DFT results

Crystal  Space group  Method  Result
orthorhombic Na$_{2}$Li$_{3}$CoO$_{4}$  Pnnm  r2SCAN+U  net spin moment 0.00 μ_B/atom
tetragonal Hf$_{3}$Ge$_{2}$  P4/mbm  DFT-r2SCAN  Im ε$_{inter}$ at ħω = 0.5 eV 47; Im ε$_{inter}$ at ħω = 0.75 eV 36; Im ε$_{inter}$ at ħω = 1 eV 29; Im ε$_{inter}$ at ħω = 1.25 eV 18; Im ε$_{inter}$ at ħω = 1.5 eV 19; Im ε$_{inter}$ at ħω = 2 eV 15